Simulation summary

| crystal | space group | theory | result |
|---|---|---|---|
| PdAg5 | #65 | EAM (force field) | cell volume V 199.4 Å³; number of atoms in the cell 12 |
| Ti6Al3C2N | #8 | DFT (PBEsol) | unit cell volume (Z = 2) 320.8 Å³ |
| CuNbO3 | #161 | DFT (PBEsol) | cell volume V (hexagonal axes) 328.0 Å³; number of atoms in the cell 30 |
| half-Heusler MgAuSn | - | DFT (PBEsol) | volume of the unit cell (12 atoms) 264.5 Å³ |
| Pb8C7Ge | #156 | rev-vdW-DF2 | conventional cell volume 324.5 Å³; number of formula units Z 1; volume per atom 20.28 Å³ |
| LaRuAl | #62 | DFT (r2SCAN) | cell volume (24 atoms) 494.2 Å³; volume per atom 20.59 Å³ |
| NpP | P-6m2 | hybrid DFT (HSE06) | conventional cell volume (2 atoms) 47.95 Å³ |
| Au4CuSn3 | #25 | DFT (r2SCAN) | unit cell volume 171.0 Å³; number of atoms in the cell 8; volume per atom 21.37 Å³ |
| TiHf | #123 | DFT (PBEsol) | unit cell volume 37.84 Å³; number of atoms in the cell 2 |
| ZrMoO5 | #20 | r2SCAN+rVV10 | cell volume V 377.4 Å³; number of formula units Z 4 |
| Na3PaHf2S6 | C2/m | DFT (r2SCAN) | conventional cell volume (Z = 2) 491.5 Å³ |
| Rb2SnAs2 | #72 | hybrid DFT (HSE06) | cell volume V 741.6 Å³; number of formula units Z 4; volume per atom 37.08 Å³ |
| rock-salt barium selenide | - | DFT (PBEsol) | cell volume (Z = 4) 282.0 Å³ |
| MgYNO | #123 | DFT (LDA) | unit cell volume (4 atoms) 49.20 Å³; volume per atom 12.30 Å³ |
| Co2PtCu2Al3 | #25 | MACE-MPA-0 (machine-learned potential) | unit cell volume 101.1 Å³; number of formula units Z 1 |
| strontium zinc tungstate | #87 | hybrid DFT (HSE06) | unit-cell volume (20 atoms) 249.8 Å³ |
| CuHgInTe3 | #8 | PET-OMAD-S (machine-learned potential) | unit cell volume 375.3 Å³; number of atoms in the cell 12 |
| Li6O2ClBr | P4/mmm | PBE+D3(BJ) | unit-cell volume 115.2 Å³; number of atoms in the cell 10; volume per atom 11.52 Å³ |
| Zr3Ru3Si2Ge | #174 | DFT (r2SCAN) | unit cell volume (Z = 1) 144.5 Å³; volume per atom 16.06 Å³ |
| Ge3TeI2Br2 | #5 | DFT (r2SCAN) | unit cell volume 535.4 Å³; number of atoms in the cell 16 |
| tungsten dinitride | #187 | PET-OMat-S (machine-learned potential) | unit-cell volume (Z = 1) 29.14 Å³ |
| Ta2AgAl | #139 | hybrid DFT (HSE06) | cell volume V 135.5 Å³; number of atoms in the cell 8 |
| Sc2AlN3 | Immm | DFT (r2SCAN) | volume of the unit cell 125.7 Å³; number of atoms in the cell 12 |
| TiNbC | #8 | HISS | volume of the unit cell (Z = 6) 239.1 Å³ |
| Ti4Zn3Al | #47 | DFT (r2SCAN) | unit cell volume (8 atoms) 124.5 Å³; volume per atom 15.56 Å³ |
| FeCoPt2 | #123 | DFT (r2SCAN) | unit cell volume 54.52 Å³; number of formula units Z 1; volume per atom 13.63 Å³ |
| LaLuF6 | #10 | PW91 | cell volume V (8 atoms) 129.5 Å³ |
| lead metavanadate | #51 | DFT (r2SCAN) | cell volume 213.7 Å³; number of atoms in the cell 18 |
| Mg2SnSiN4 | #82 | SevenNet-0 (machine-learned potential) | cell volume (16 atoms) 200.9 Å³; volume per atom 12.56 Å³ |
| LiTh2B3N6 | #15 | DFT (PBEsol) | unit cell volume (48 atoms) 561.1 Å³; volume per atom 11.69 Å³ |
| ZnHfF6 | #163 | SevenNet-0 (machine-learned potential) | unit cell volume (16 atoms) 236.3 Å³ |
| CsRbMgSe2 | I-4m2 | hybrid DFT (HSE06) | cell volume V (10 atoms) 383.8 Å³ |